According to DFT (PBEsol), tetragonal manganese palladium nitride (Mn3PdN) [P-4m2] has a total spin moment per formula unit of 0.00 μB.

According to r2SCAN meta-GGA, triclinic thallium barium aluminum oxide (TlBa16Al31O64) [P1] has a total spin moment per formula unit of 0.00 μB.